Calculated properties

Q: What does r2SCAN give for rhombohedral NaSr₃SbO₆ (R3̄c, no. 167)?
A: The volume of the unit cell (hexagonal axes, 66 atoms) is 959.0 Å³ and the volume per atom is 14.53 Å³.

Q: What does r2SCAN+D4 give for tetragonal LiRhH₈ (I4̄, no. 82)?
A: The cell volume is 169.2 Å³ and the number of formula units Z is 2.

Q: What does LDA give for rhombohedral BiI3 (R-3)?
A: The unit cell volume (hexagonal axes) is 970.1 Å³ and the number of atoms in the cell is 24.

Q: What does vdW-DF2 give for tetragonal CuAgAl₂O₄ (I4̄, no. 82)?
A: The cell volume (16 atoms) is 206.0 Å³.